First-principles data

1. orthorhombic Ga₅Cu₆Y₃ [No. 71]: r²SCAN V/N 16 Å³/atom